Simulation summary

Within r²SCAN, hafnium germanate (HfGeO₄) (space group I4₁/a) is found to have a calculated density of 8.44 g/cm3, a decomposition energy (negative if stable) of -18 meV atom⁻¹ and an atomisation energy per atom of 6.43 eV/atom.
When ZnSe0.5Te0.5 (alloy, F-43m) is measured, the band gap is 2.3 eV. Se1 Te1 Zn2 (space group I4̄2d) was studied in HSE, where its calculated Eg equals 2.3 eV.